Calculations on Y$_{6}$Bi$_{17}$HfO$_{36}$ (space group #1) with DFT-r2SCAN (remark: the magnetic order is undecided) yield a largest atomic moment of 0.05 μB and a magnetisation of 0.01 T.

Calculations on Fe$_{9}$BeAl$_{17}$ (space group #107) with DFT-r2SCAN (remark: the magnetic order is undecided) yield a largest atomic moment of 2.93 μB, a magnetisation of 0.15 T and a size of the spin polarisation at Fermi level of 44 %.

Calculations on KO$_{2}$ (potassium superoxide) (space group #71) with DFT-r2SCAN (remark: the magnetic order is undecided) yield a largest atomic moment of 0.32 μB, a magnetisation of 0.23 T and a lead of parallel spins over the best other order of 3 meV per magnetic atom.

With DFT-r2SCAN, we obtain for LiZr$_{4}$Zn$_{7}$ (space group #10) a largest atomic moment of 0.71 μB, a magnetisation of 0.26 T, a size of the spin polarisation at Fermi level of 9 % and a lead of parallel spins over the best other order of 34 meV per magnetic atom.

With DFT-r2SCAN, we obtain for CeZrSb (space group #139) a largest atomic moment of 1.22 μB, a magnetisation of 0.00 T, a size of the spin polarisation at Fermi level of 0.00 % and a lead of parallel spins over the best other order of -9 meV per magnetic atom.

Calculations on Na$_{2}$Gd$_{2}$Sb$_{2}$Se$_{9}$ (space group #12) with r2SCAN+rVV10 (remark: the magnetic order is undecided) yield a largest atomic moment of 7.00 μB, a magnetisation of 0.00 T and a lead of parallel spins over the best other order of -2 meV per magnetic atom.

Calculations on ordered Co$_{2}$Ge$_{0.5}$Si$_{0.5}$ (space group #31) with DFT-r2SCAN yield a largest atomic moment of 1.16 μB, a magnetisation of 0.57 T, a size of the spin polarisation at Fermi level of 40 % and a lead of parallel spins over the best other order of 10 meV per magnetic atom.

With DFT-r2SCAN, we obtain for Cr2B (space group Fddd) a largest atomic moment of 1.15 μB, a magnetisation of 0.00 T, a size of the spin polarisation at Fermi level of 0.00 % and a lead of parallel spins over the best other order of -11 meV per magnetic atom.

Calculations on Mn$_{2}$Fe$_{5}$GaN$_{8}$ (space group #119) with DFT-r2SCAN (remark: the magnetic order is undecided) yield a largest atomic moment of 3.20 μB, a magnetisation of 0.20 T and a size of the spin polarisation at Fermi level of 97 %.

With DFT-r2SCAN, we obtain for GdHS (space group P-6m2) a largest atomic moment of 6.84 μB, a magnetisation of 0.00 T and a lead of parallel spins over the best other order of -4 meV per magnetic atom.

With r2SCAN+U, we obtain for Sc$_{3}$MoO$_{6}$ (space group #148) a largest atomic moment of 1.74 μB, a magnetisation of 0.00 T and a lead of parallel spins over the best other order of -2 meV per magnetic atom.

Calculations on Cs$_{5}$NiO$_{2}$(O$_{2}$)$_{2}$ (space group #1) with r2SCAN+U (remark: the magnetic order is undecided) yield a largest atomic moment of 0.84 μB, a magnetisation of 0.04 T and a lead of parallel spins over the best other order of 0.0 meV per magnetic atom.

With r2SCAN+rVV10, we obtain for NiCoMoS4 (space group P3m1) (remark: the magnetic order is undecided) a largest atomic moment of 1.07 μB, a magnetisation of 0.01 T and a size of the spin polarisation at Fermi level of 10 %.

Calculations on Hf2NbMn8Al (space group P3m1) with DFT-r2SCAN yield a largest atomic moment of 3.03 μB, a magnetisation of 0.00 T and a size of the spin polarisation at Fermi level of 0.00 %.

With r2SCAN+U+rVV10, we obtain for CuCoO$_{3}$ (space group #2) a largest atomic moment of 0.85 μB, a magnetisation of 0.00 T and a lead of parallel spins over the best other order of -9 meV per magnetic atom.

Calculations on Sr$_{2}$Bi$_{3}$RuO$_{12}$ (space group #2) with DFT-r2SCAN yield a largest atomic moment of 1.41 μB, a magnetisation of 0.00 T and a lead of parallel spins over the best other order of -31 meV per magnetic atom.

With DFT-r2SCAN, we obtain for Co$_{4}$Ni$_{8}$Zn$_{3}$Ga (space group #221) a largest atomic moment of 2.01 μB, a magnetisation of 0.67 T, a size of the spin polarisation at Fermi level of 25 % and a lead of parallel spins over the best other order of 4.7 meV per magnetic atom.

Calculations on CoMnS$_{2}$ (space group #160) with DFT-r2SCAN yield a largest atomic moment of 4.03 μB, a magnetisation of 0.00 T and a lead of parallel spins over the best other order of -235 meV per magnetic atom.

With r2SCAN+U, we obtain for In2V2O7 (space group I41md) a largest atomic moment of 0.79 μB, a magnetisation of 0.19 T and a lead of parallel spins over the best other order of 2 meV per magnetic atom.

With DFT-r2SCAN, we obtain for NdCu3Ni4O12 (neodymium copper nickel oxide) (space group Im-3, cubic) (remark: 4f moments left out) a largest atomic moment of 0.92 μB, a magnetisation of 0.25 T, a size of the spin polarisation at Fermi level of 100 % and a lead of parallel spins over the best other order of 19 meV per magnetic atom.

Calculations on SrCeH4 (space group P4/mmm) with DFT-PBEsol yield a largest atomic moment of 0.76 μB, a magnetisation of 0.00 T, a size of the spin polarisation at Fermi level of 0.00 % and a lead of parallel spins over the best other order of -9 meV per magnetic atom.

Calculations on Co$_{10}$Ge$_{3}$O$_{16}$ (space group #166) with DFT-HSE06 yield a largest atomic moment of 2.64 μB, a magnetisation of 0.00 T and a lead of parallel spins over the best other order of -29 meV per magnetic atom.

With DFT-r2SCAN, we obtain for YNiGe (space group P63/mmc) a largest atomic moment of 0.23 μB, a magnetisation of 0.08 T, a size of the spin polarisation at Fermi level of 19 % and a lead of parallel spins over the best other order of 9 meV per magnetic atom.

Calculations on CsNa$_{2}$Sc$_{2}$TiSe$_{6}$ (space group #164) with DFT-r2SCAN (remark: the magnetic order is undecided) yield a largest atomic moment of 0.88 μB, a magnetisation of 0.04 T, a size of the spin polarisation at Fermi level of 100 % and a lead of parallel spins over the best other order of 0.0 meV per magnetic atom.